Crystal  Space group  Functional  Result
HfZrTi2O8  P2/m  MACE-MPA-0 (machine-learned potential)  unit-cell volume (12 atoms) 123.4 Å³
monoclinic Pb$_{2}$(SO$_{4}$)(S$_{2}$O$_{3}$)  Cm  GGA-PBE  unit cell volume 438.5 Å³; number of atoms in the cell 24; volume per atom 18.27 Å³
NiPtIn3  P2/m  GGA-PBEsol  unit cell volume (Z = 2) 187.3 Å³; volume per atom 18.73 Å³
Ca$_{3}$PCl$_{3}$ perovskite  -  LDA  unit cell volume 170.3 Å³; number of formula units Z 1